First-principles data

Compound, Symmetry, Case, Functional, Remark, Result
Ba3Rh2RuO9, R3m, "(10-11) surface, outermost layer Ba, subsurface O, 2 O and Ru", r2SCAN, -, work function 3.80 eV
zircon-type terbium vanadate, -, -, HSE06+D3, -, formation energy -3.14 eV per atom
4H-silicon carbide, -, P_C-P_C associate, HSE06, shallow levels aren't counted, only stable charge 2 e
MgAu2SnS4, I-42m, -, PET-OMAD-S (machine-learned potential), -, lowest optical phonon at the zone centre (negative if imaginary) -33.14 cm⁻¹
AgAu2In2, Pmmn, -, r2SCAN, -, mean Bader charge (Ag) 0.10 e; mean Bader charge (Au) -0.74 e; mean Bader charge (In) 0.69 e
Al3O4, C2/c, -, r2SCAN, -, density 3.67 g/cm³; energy above competing phases 63 meV/atom; cohesive energy 6.25 eV/atom; states at Fermi level 0.03 per eV per atom
MgIrAs2Se6, Pca21, -, r2SCAN+rVV10, -, net magnetic moment 0.00 μB per atom
Ca2MnPt3Ge4, P-4m2, -, r2SCAN, -, shear modulus 31.1 GPa; Young's modulus 84.9 GPa; Poisson ratio 0.37; density 8.93 g/cm³; hydrostatic bulk modulus 104 GPa; universal anisotropy index 0.53